{"compound": "SrY2BiSe6", "space_group": "P21/c", "method": "r²SCAN", "total magnetic moment [μB per formula unit]": 0.00}